First-principles data

crystal  symmetry  functional  remark  result
Nb₅Te  Cmmm  r2SCAN meta-GGA  -  magnetic moment per formula unit 0.00 μB
Co₃AlMo₂Ti₆  Cmmm  DFT (PBEsol)  another spin order may be lower  net magnetic moment 0.60 μB per formula unit
Ga₂CoIr  P4/mmm  OFR2  other calculations of this phase find no net moment  net moment per formula unit 0.50 μB
Ga₃AsS₃  Cc  r2SCAN+rVV10  -  magnetic moment 0.00 μB per formula unit
NaLiSi10O21  P-1  r2SCAN+rVV10  -  net moment per formula unit 0.00 μB
AlInCdGeN₄  Pc  r2SCAN+rVV10  -  net magnetic moment 0.00 μB per formula unit
Mn₂CaSb₂  P3̄m1  DFT (PBEsol)  not the ground state; doubtful  magnetic moment 6.12 μB/formula unit
Tc₅Sr₄O₁₅  P4/m  r2SCAN meta-GGA  -  net magnetic moment 0.00 μB per formula unit
MgBa₂LiSi₂  P4̄m2  DFT (PBE)  -  magnetic moment 0.00 μB per formula unit
GdPSe₃S  P1̄  r2SCAN+rVV10  -  total spin moment per formula unit 0.00 μB
PdCo₂Fe  P4/mmm  r2SCAN meta-GGA  -  magnetic moment 6.98 μB/formula unit
VMn2  C2/m  r2SCAN+rVV10  doubtful; another spin order may be lower  net moment per formula unit 4.09 μB
Be₃Mo₂Si  P4₃32  r2SCAN meta-GGA  -  net magnetic moment 0.00 μB per formula unit
Tc₂V₃  P4/mmm  r2SCAN meta-GGA  -  total magnetic moment 0.00 μB/formula unit
Co₂Ba₂CsF₉  R3m  r2SCAN meta-GGA  -  magnetic moment 0.01 μB per formula unit
neptunium trichloride (NpCl₃)  P6₃/m  PBEsol+U  other calculations of this phase find no net moment  total magnetic moment 4.0 μB per formula unit
Mn₅Se₂S₃  C2  r2SCAN+rVV10  -  total magnetic moment 0.00 μB per formula unit
IrCo₃N  Pm3̄m  optB88-vdW  -  total spin moment 4.48 μB per formula unit
Nb₄TaSb₄  I4/m  r2SCAN+rVV10  -  total magnetic moment per formula unit 0.00 μB
Al₂Fe₈Si  C2/m  HSE06 hybrid DFT  -  net magnetic moment 20.51 μB/formula unit
TaCoBa₂O₆  R3m  r2SCAN+U  -  net magnetic moment 0.00 μB/formula unit
BaYO₄B  P6̄  r2SCAN meta-GGA  -  total magnetic moment per formula unit 0.00 μB
Hg₃K₂Te₄  C222  HSEsol  -  total magnetic moment 0.00 μB per formula unit
calcite lutetium borate  R3̄c  HSE06 hybrid DFT  -  magnetic moment per formula unit 0.00 μB
CuMnP  P4₂/mmc  r2SCAN+rVV10  -  magnetic moment per formula unit 0.00 μB
Co₂HfB₂  I4/mmm  r2SCAN meta-GGA  -  net magnetic moment 0.00 μB per formula unit
Ir₅Fe₃  Cmmm  r2SCAN meta-GGA  -  net moment per formula unit 0.00 μB
Al₄Sr  I4/mmm  r2SCAN meta-GGA  -  magnetic moment 0.00 μB per formula unit
Ba₄P₂Te  I4̄2d  r2SCAN+rVV10  -  total magnetic moment 0.00 μB/formula unit
Magnéli phase V₆O₁₁  -  HSE06 hybrid DFT  -  magnetic moment per formula unit 8.00 μB
Al₁₀BeO₁₆  R3m  r2SCAN meta-GGA  -  magnetic moment 0.00 μB/formula unit
Mg4ZrN4  P-1  r2SCAN meta-GGA  -  net magnetic moment 0.00 μB/formula unit